| Formula | Symmetry | System | Functional | Remark | Result |
|---|---|---|---|---|---|
| PtSe2 | R-3m | electron carriers | r²SCAN + spin-orbit coupling | The undoped crystal's own electrons and holes change the coefficient by 10 μV/K or more up to 10¹⁹ per cm³ at 600 K and up to 10²⁰ at 900 K, and the second set's often at heavier doping and lower temperature too. Those values hang on the gap, and on giving electrons and holes the same relaxation time. r2SCAN usually makes a gap too narrow. HSE06 gives these bands a gap of 0.76 eV | 300 K Seebeck coefficient when doped to 1e+18 carriers per cubic centimeter -570 μV K⁻¹; 300 K Seebeck coefficient when doped to 1e+19 carriers per cubic centimeter -373 μV K⁻¹; 300 K Seebeck coefficient when doped to 1e+20 carriers per cubic centimeter -190 μV K⁻¹; 300 K Seebeck coefficient when doped to 1e+21 carriers per cubic centimeter -62 μV K⁻¹ |
| Y2CuGa2 | C2/m | - | DFT (r2SCAN) | metallic, and in good metals electrons carry most of the heat | Pugh's ductility index (B/G) 1.57; longitudinal acoustic velocity 4.93 km s⁻¹; shear sound velocity 2.89 km s⁻¹; Debye-averaged speed of sound 3.21 km s⁻¹; characteristic Debye temperature Θ 347 K; minimum lattice thermal conductivity 0.79 W m-1 K-1 |
| Ti2ZnGa3 | R-3m | - | PET-MAD-S 1.6 (machine-learned potential) | - | B0 103 GPa |
| CsAsS2 | C2/c | - | r²SCAN+rVV10 | - | density of states effective mass for electrons 1.8 m₀; effective density of states in the conduction band at room temperature 6.3e+19 cm^-3; gap to the next-higher conduction band 0.13 eV; effective mass of a hole (m*h) 4.3 m₀; density-of-states mass md* for holes 10 m₀; Nv at room temperature 8.3e+20 cm^-3 |
| MgCdScN | P2/m | - | PET-OMAD-S (machine-learned potential) | - | mean atomic volume 18 Å³/atom |
| P6/mmm LaGa2(10-12) on P-3m1 BaMg2P2(10-11) | - | - | r²SCAN+rVV10 | - | interface dipole potential 1.60 eV |
| Sn3Te2S | P-3m1 | - | r²SCAN+rVV10 | - | shear modulus G 31 GPa; modulus of elasticity 78 GPa |
| MgSb2O6 | P42/mnm | (201) surface | DFT (r2SCAN) | - | surface energy σ 1.6 J/m² |